Computed values

According to r²SCAN+U, orthorhombic NiNd2O4 in Cmce, orthorhombic has a net moment without 4f moments of 0.00 μB per formula unit.